MgHgSn2P4 (I-4, No. 82), +0.8% [001] uniaxial strain; vdW-DF-cx; V/N: 25.5 Å^3/atom
CsNa2PuF6 (R3, No. 146); r2SCAN shifted to the HSE06 gap; ordinary refractive index at 589 nm: 1.48; refractive index for 589 nm light polarised parallel to the c-axis: 1.47
CsCaIrCl6 (P312, No. 149); r2SCAN+rVV10 shifted to the HSE06 gap; long-wavelength refractive index: 1.72; electronic contribution to the dielectric constant: 2.96; real part of the complex refractive index at 589 nm: 1.75; birefringence in the long-wavelength limit: 0.001; birefringence at 589 nm: 0.003; Abbe's number: 32
Ru2MnGa (P4/mmm); r2SCAN; intraband plasma frequency: 4.31 eV; Fermi velocity vF (rms): 4.32 ×10⁵ m/s; electrical resistivity times electron MFP: 14.3 ×10⁻¹⁶ Ω m²; minimum plasma energy ħω_p: 1.60 eV; maximum plasma frequency: 5.16 eV; ρλ product along the best axis: 9.94 ×10⁻¹⁶ Ω m²
Rb2Pa(IO3)6 (R-3, No. 148); r2SCAN; 5p-projected electron count per I site in the occupied bands: 2.1; occupied I 5p band center relative to the valence band maximum: -8.18 eV; 2p-projected electron count per O site in the occupied bands: 4.8; occupied O 2p band center relative to the valence band maximum: -5.43 eV
SrU2S5 (P21/c); r2SCAN; effective density of states in the valence band at 300 K: 3.2e+20 cm^-3; energy offset ΔE to the next same-spin valence band: 0.00 eV; separation of the valence-band edges of the two spin channels: 0.90 eV
MgHgO2 (R-3m, No. 166); r2SCAN with independent particles and HSE06's gap, where absorption reaches 1 per μm (remark: by direct transitions alone, 0.72 eV above the indirect gap); optical absorption edge taken at α = 1 μm⁻¹: 3.86 eV
Na2InAcF8 (P2/m, No. 10); r2SCAN; me* at 15° from the (100) plane normal: 0.62 mₑ; electron effective mass along the b axis: 0.67 mₑ; electron effective mass me* at 15° from c: 0.70 mₑ
RhAl6Ge2 (P31m, No. 157), neutral Rh-on-Ge antisite defect, 54 atoms per supercell; HSE06; DOS within ~0.4 eV of EF: 0.220 states/eV per atom
BaSnGe3O9 (P-6c2, No. 188); r2SCAN; main component Vzz of the EFG tensor at Ba: 13.9 ×10²¹ V/m²; Ba-site field-gradient asymmetry parameter: 0.00; size of the Ba NMR quadrupolar coupling CQ: 79.4 MHz; highest Ba NQR frequency: 39.7 MHz; main component Vzz of the EFG tensor at Sn: -0.76 ×10²¹ V/m²; Sn-site field-gradient asymmetry parameter: 0.00
AuOsBr6 (C2/m, No. 12); r2SCAN+rVV10; V/N: 28.5 Å^3/atom
zircon-type hafnium(IV) silicate, substitutional Ti impurity at the Hf site adjacent to a substitutional F impurity at the O site; HSE06 (remark: some electrons of F_O–Ti_Hf(-4) may be the host's own; the host may rearrange around F_O(-1)); binding energy (Fermi level at the conduction band minimum, positive if bound): -0.83 eV